DFT results

CuAgBi2O4 (P1) | MACE-MPA-0 (machine-learned potential) | formation enthalpy: -0.83 eV/atom
NbCo₃Ge₂ (P6₃/mmc) | MACE-MPA-0 (machine-learned potential) | formation enthalpy: -0.32 eV/atom